Within PBEsol, In2AlBAs4 (space group Amm2) (under biaxial strain of +2.25% in the (001) plane, other dimensions fixed) is found to have a lowest optical phonon at the zone centre (negative if imaginary) of 45.92 cm⁻¹.
The neutral point defect V_Ba in Ba2CaTaO6 (space group C2/m) (30-atom supercell, referenced to the pure elements) was studied in HSE06 (remark: doubtful: it includes the strain energy of another functional's geometry), where its formation energy equals 10.40 eV.